Compound & Method & Remark & Calculated band gap (tail states included) [eV] \\
\hline
amorphous SiAlON (32.7 at.% Si, 4 at.% Al, 46.8 at.% O and 16.4 at.% N) & r2SCAN & a learned potential made the glass & 3.834 \\
amorphous SiMgTiON (20.3 at.% Si, 16.7 at.% Mg, 2.8 at.% Ti, 54.8 at.% O and 5.4 at.% N) & HSE06 & a learned potential made the glass & 4.075 \\
amorphous silicon lanthanum tantalum oxide (Si$_{0.57}$La$_{0.23}$Ta$_{0.2}$O$_{1.985}$) & r2SCAN & a learned potential made the glass & 4.166 \\
amorphous Si-La-O (cation ratio Si:La = 87:13) & HSE06 & a learned potential made the glass & 6.113 \\